Formula	Space group	Case	Functional	Result
indium gallium nitride InGaN2	I-42d	oxygen dopant on a nitrogen site	HSE	E(+1/0) - E_VBM 1.49 eV; E_CBM - E(+1/0) 0.01 eV
C16H11ClN2OS2	P-1	-	r²SCAN+rVV10	E_above_hull 301 meV atom⁻¹; cohesive energy of the solid 5.12 eV per atom; mass density 1.55 g/cc
palladium platinum antimonide Pd2PtSb	P4/mmm	-	r²SCAN	density of states at the Fermi level 0.79 per eV per atom
HfTa2Ga4	I4/mmm	-	r²SCAN	density of states at the Fermi level 0.22 per eV per atom